Within DFT (r2SCAN), Mo<sub>2</sub>B (space group Cmcm, orthorhombic) is found to have a magnetic moment of 0.00 μB/formula unit. Zn<sub>7</sub>HfPO<sub>4</sub>N<sub>5</sub> (space group Cc, monoclinic) was studied in hybrid DFT (HSE06), where its magnetic moment equals 0.00 μB/formula unit. SrY<sub>5</sub>ZnS<sub>5</sub> (space group P4/nmm, tetragonal) was studied in DFT (r2SCAN), where its magnetic moment equals 0.00 μB/formula unit. Within DFT (r2SCAN), CaY<sub>4</sub>N<sub>4</sub> (space group P2/m, monoclinic) (remark: the magnetic order is undecided) is found to have a magnetic moment of 0.56 μB/formula unit. Cd<sub>2</sub>MnICl<sub>5</sub> (space group Cm, monoclinic) was studied in hybrid DFT (HSE06) (remark: another spin order may be lower), where its magnetic moment equals 5.00 μB/formula unit. Within r2SCAN+rVV10, Ba<sub>4</sub>TiBi<sub>4</sub> (space group P4<sub>2</sub>/nmc, tetragonal) is found to have a magnetic moment of 0.00 μB/formula unit. Within r2SCAN+rVV10, CsLi2AsS4 (space group I-42m) is found to have a magnetic moment of 0.00 μB/formula unit. K<sub>2</sub>Fe<sub>5</sub>Sn<sub>3</sub> (space group I4/mmm, tetragonal) was studied in DFT-PBE (remark: another spin order may be lower), where its magnetic moment equals 11.33 μB/formula unit.